Formula & Symmetry & Theory & Remark & Magnetic moment [μB per formula unit] \\
\hline
VWSb$_2$ & P$\bar{3}$m1, No. 164 & r2SCAN & another spin order may be lower & 2.05 \\
CrTiN2 & Cm & r2SCAN & - & 0.00 \\
SrFeAl$_2$ & P2$_1$/m, No. 11 & r2SCAN+rVV10 & - & 0.00 \\
LaBeB & P$\bar{6}$m2, No. 187 & r2SCAN & - & 0.16 \\
La2Co4Sb3As & Amm2 & r2SCAN & another spin order may be lower & 3.90 \\
Co$_7$Ni & Fm$\bar{3}$m, No. 225 & PBEsol & - & 11.90 \\
LuVCd & I4mm, No. 107 & LDA & not the ground state & 2.82 \\
Sr(SH)Br & P6$_3$mc, No. 186 & r2SCAN+rVV10 & - & 0.00 \\
LiTi$_3$CN$_3$ & Pmmm, No. 47 & r2SCAN & - & 0.00 \\
Be$_{15}$InSi$_{16}$As$_{32}$ & I$\bar{4}$, No. 82 & r2SCANh & - & 0.00 \\
Co$_3$NiPt$_4$ & P4/mmm, No. 123 & r2SCAN & - & 8.71 \\
Cr4(P4O13)(PO4)(P2O7) & P-1 & r2SCAN+U & - & 11.00 \\
Ba2VO4 & I4/mmm & vdW-DF-cx & other calculations of this phase find no net moment & 0.78 \\
K$_2$BeSe$_2$ & Ibam, No. 72 & r2SCAN+rVV10 & - & 0.00 \\
DyRu2Si2 & Fmmm & PBEsol & another spin order may be lower & 4.82 \\
CoBO$_3$ & C2/c, No. 15 & r2SCAN & - & 0.00 \\
Ti2Re2S3Te5 & P3m1 & r2SCAN+rVV10 & doubtful; another spin order may be lower & 0.83 \\
MgCdO$_2$ & R$\bar{3}$m, No. 166 & r2SCAN & - & 0.00 \\
TiMn2Ga5 & I4/mmm & TASK & - & 6.44 \\
RhPtSi & Pnma & r2SCAN & - & 0.00 \\
Co$_9$H$_7$ & P$\bar{3}$1m, No. 162 & r2SCAN & - & 5.61 \\
magnesium gallium sulfide (MgGa$_2$S$_4$) & R$\bar{3}$m, No. 166 & r2SCAN+rVV10 & - & 0.00 \\
VPbO$_2$ & R$\bar{3}$m, No. 166 & mBEEF & another spin order may be lower & 1.84 \\
SrCuMnF$_7$ & C2, No. 5 & r2SCAN & another spin order may be lower & 3.0 \\
FeAl$_3$O$_6$ & Pc, No. 7 & PBE+U & - & 0.00 \\
Hg2SeO2F2 & P2/c & r2SCAN+rVV10 & - & 0.00 \\
Ba$_3$LaAu$_4$ & P4/mmm, No. 123 & r2SCAN & - & 0.00 \\
Pr$_2$Rh$_2$Cu & Cmce, No. 64 & r2SCAN & 4f moments left out & 0.00 \\
NiAu$_3$ & P4/mmm, No. 123 & r2SCAN+rVV10 & - & 0.00 \\
Li2GeI4 & Pnma & r2SCAN & - & 0.00 \\
NbCoNiSi$_2$ & F222, No. 22 & vdW-DF-C09 & - & 0.17 \\